1. Mg2GaSbO6 in R3: r²SCAN cell volume (hexagonal axes, Z = 3) 315.9 Å³, volume per atom 10.53 Å³
2. Ni3Ga in Pm-3m: MS2 cell volume (Z = 1) 44.08 Å³
3. PtAl in Fm-3m: r²SCAN cell volume (Z = 4) 132.3 Å³
4. Ag2CdGeTe4 in I-4: MS-PBEl cell volume 515.2 Å³, number of atoms in the cell 16
5. TaCrN2 in Imm2: GGA-PBE cell volume (Z = 2) 77.29 Å³
6. Hg5Zn2S7 in I-4m2: r²SCAN cell volume (Z = 2) 672.2 Å³
7. PbAl7 in P4/mmm: optB86b-vdW cell volume (8 atoms) 151.4 Å³, volume per atom 18.92 Å³
8. cubic Laves phase LuAl2 in Fd-3m: r²SCAN cell volume 457.1 Å³, number of formula units Z 8